Calculated properties

| compound | method | u_rms,∥c(Sr, 298 K) [angstrom] | √⟨u_⊥c²⟩ of Sr at 298 K [angstrom] | u_rms,∥c(V, 298 K) [angstrom] | √⟨u_⊥c²⟩ of V at 298 K [angstrom] | u_rms,∥c(O, 298 K) [angstrom] | √⟨u_⊥c²⟩ of O at 298 K [angstrom] |
|---|---|---|---|---|---|---|---|
| K2NiF4-type Sr₂VO₄ | r2SCAN+U | 0.066 | 0.083 | 0.070 | 0.056 | 0.081 | 0.089 |